Calculated properties

- ZnFr2F5 [P4/mmm], +1% uniaxial strain along [110]: r2SCAN meta-GGA (remark: without LO-TO splitting) highest zone-center phonon 471 cm-1
- Mn2LaBaS5 [P4/mmm]: MACE-MPA-0 (machine-learned potential) (remark: without LO-TO splitting) highest zone-center phonon 311 cm-1
- Pt3S2 [R32]: r2SCAN meta-GGA (remark: without LO-TO splitting) highest zone-center phonon 290 cm-1
- CrPb2 [P6222]: r2SCAN meta-GGA (remark: not the ground state; without LO-TO splitting) highest zone-center phonon 97 cm-1
- Bi3AsTe6 [R3m]: rVV10 (remark: without LO-TO splitting) highest zone-center phonon 159 cm-1
- Nd2BaO4 [Pnma]: r2SCAN meta-GGA (remark: without LO-TO splitting) highest zone-center phonon 561 cm-1
- Ti2ZrLuP2 [I4mm], +0.75% biaxial strain in the (001) plane: DFT (PBEsol) (remark: without LO-TO splitting) highest zone-center phonon 347 cm-1
- SnHgLi2SeTe3 [Cm], +1.6% uniaxial strain along [010]: HSE06 hybrid DFT (remark: without LO-TO splitting) highest zone-center phonon 342 cm-1